Simulation summary

- tetragonal Rb2PbSnPo4 (I-42m, #121): r2SCAN+rVV10 magnetic moment per formula unit 0.00 μB
- hexagonal Cs2PoO3 (P63, #173): r2SCAN magnetic moment per formula unit 0.00 μB